{"compound": "BaSrMg₄Cu₂In₂", "space_group": "P4mm, no. 99", "system": "m/n superlattice, m = 1, n = 1", "method": "HSE06", "remark": "doubtful: it includes the strain energy of another functional's geometry", "heat of formation [eV/atom]": -0.18}
{"compound": "intermetallic Mg₁₆AgAl₁₂", "space_group": "Cm, no. 8", "method": "r²SCAN", "remark": "metallic, and in good metals electrons carry most of the heat", "K/G": 2.01, "longitudinal wave velocity [km s⁻¹]": 6.15, "transverse acoustic velocity [km s⁻¹]": 3.36, "average elastic wave velocity vm [km s⁻¹]": 3.75, "θD [K]": 415, "amorphous limit of the lattice thermal conductivity [W/(m K)]": 0.99}
{"compound": "YBi₂ScO₈ (yttrium bismuth scandium oxide)", "space_group": "P2/c, no. 13", "system": "(0 1 0)-oriented surface", "method": "HSE06, as a correction to r2SCAN+rVV10", "remark": "about 1.6 eV less on a face of like energy", "surface ionization energy (HSE06) [eV]": 8.84, "E_vac − E_CBM (HSE06, most stable face) [eV]": 6.49}
{"compound": "Ta₂NiSe₄S₂", "space_group": "C2/m, no. 12", "method": "HSE06", "calculated energy gap including spin-orbit interaction [eV]": 0.00}
{"compound": "intermetallic V₂Ir₉Pt", "space_group": "P4/mmm, no. 123", "method": "r²SCAN", "cell volume per atom [A^3/atom]": 14.0}
{"compound": "Pd2SnS3", "space_group": "P-3m1", "method": "r²SCAN", "total magnetic moment per atom [Bohr magnetons per atom]": 0.10}
{"compound": "zinc-blende MgSe", "space_group": "F-43m", "lab value": "band gap = 4.0 eV (zincblende); MgSe (phase not stated): density = 4.268 g/cm³", "method": "HSE06+D3", "calculated smallest valence-to-conduction band separation at the same k-point [eV]": 3.82, "calculated energy gap including spin-orbit interaction [eV]": 3.68, "density ρ [g/cc]": 3.40, "energy relative to the most stable decomposition products [meV atom⁻¹]": 92}
{"compound": "ZnCoGeO₄", "space_group": "P4₁22, no. 91", "method": "r2SCAN+U", "rate of change of the band gap with pressure [meV/GPa]": 26.7, "calculated volumetric deformation potential of the energy gap [eV]": -4.99, "calculated volume deformation potential of the minimum direct band gap [eV]": -4.95, "slope of ln(magnetic moment) vs. ln(volume)": 0.06, "bulk modulus B [GPa]": 187}
{"compound": "CsAgBr₆ (cesium silver bromide)", "space_group": "P-1, no. 2", "method": "r2SCAN+rVV10", "energy above the ground-state hull [meV atom⁻¹]": 56, "crystal binding energy relative to isolated atoms [eV/atom]": 2.24, "density ρ [g/cc]": 4.62}
{"compound": "intermetallic Ti₄NbIn₃", "space_group": "I4/mmm, no. 139", "method": "r²SCAN", "ε′(633 nm)": 3.2, "imaginary part of the dielectric function at 633 nm": 27}
{"compound": "intermetallic Mn₂RhAu", "space_group": "Pmmm, no. 47", "method": "r²SCAN", "3d orbital population per Mn atom (occupied states)": 5.5, "Mn 3d-band center vs. EF (occupied states) [eV]": -3.61, "4d orbital population per Rh atom (occupied states)": 8.6, "Rh 4d-band center vs. EF (occupied states) [eV]": -2.72, "5d orbital population per Au atom (occupied states)": 9.7, "Au 5d-band center vs. EF (occupied states) [eV]": -5.58}
{"compound": "CS₂", "space_group": "Cmce, no. 64", "system": "at 2 GPa", "method": "r2SCAN+rVV10", "cell volume per atom [A^3/atom]": 21.4}